Computed values

matlockite-type PbIF, n-type carriers by HSE06 + spin-orbit coupling -> Seebeck coefficient at 300 K and a carrier concentration of 1e+18 cm⁻³ -383 uV/K, Seebeck coefficient at 300 K and a carrier concentration of 1e+19 cm⁻³ -194 uV/K, Seebeck coefficient at 300 K and a carrier concentration of 1e+20 cm⁻³ -60 uV/K
Na2GeCl4 (Cmmm) by TM -> computed bandgap 3.21 eV